Computed values

At the HSE06+D3 level, alpha-titanium nitride bromide shows a unit cell volume of 104.8 Å³ and a number of formula units Z of 2. At the LDA level, Hf1 N1 Zr3 (Pm$\bar{3}$m, No. 221) shows a cell volume V (Z = 1) of 88.41 Å³. According to r²SCAN, Sc4TiO4Se4 (C2/m) has a cell volume V of 429.7 Å³ and a number of atoms in the cell of 26. At the GGA-PBEsol level, Ba1 Hg1 Pb1 (C2/m, No. 12) shows a unit-cell volume (12 atoms) of 382.9 Å³ and a volume per atom of 31.91 Å³. At the r²SCAN level, silver(I) selenide (P2$_1$/c, No. 14) shows a conventional cell volume (12 atoms) of 255.7 Å³ and a volume per atom of 21.31 Å³. At the rVV10 level, ordered CrAl$_{0.5}$Ga$_{0.5}$S$_3$ (Cm, No. 8) shows a volume of the unit cell (20 atoms) of 394.2 Å³. According to AM05, IrSbTe (Pmn21) has a cell volume V of 136.3 Å³ and a number of formula units Z of 2. At the BLYP level, Mg2C3 (C2/m) shows a cell volume V (Z = 2) of 112.9 Å³. At the HSE level, tetragonal YOCl (P4/nmm) shows a unit-cell volume (6 atoms) of 101.5 Å³ and a volume per atom of 16.91 Å³. At the r²SCAN level, Ga1 Hf1 Sn1 (Cmcm, No. 63) shows a volume of the conventional unit cell (12 atoms) of 241.3 Å³ and a volume per atom of 20.11 Å³. According to r2SCAN+rVV10, Ge1 Li1 Te2 (R$\bar{3}$m, No. 166) has a volume of the conventional unit cell (hexagonal axes) of 294.5 Å³ and a number of atoms in the cell of 12. At the r²SCAN level, In1 Mn2 N1 (P4/nmm, No. 129) shows a volume of the conventional unit cell (8 atoms) of 114.7 Å³ and a volume per atom of 14.34 Å³. At the SevenNet-l3i5 (machine-learned potential) level, Co1 Sc1 Te1 (P4$_2$/mmc, No. 131) shows a volume of the unit cell of 116.2 Å³ and a number of atoms in the cell of 6. At the HSE level, ZnPbHgSnS4 (Pmm2) shows a cell volume V (8 atoms) of 183.0 Å³. According to r2SCAN+D4, (SBrF2)(BF4) (P1) has a unit cell volume (Z = 1) of 149.1 Å³. According to GGA-PBEsol, magnesium metavanadate (P$\bar{3}$1m, No. 162) has a conventional cell volume (Z = 1) of 90.64 Å³ and a volume per atom of 10.07 Å³.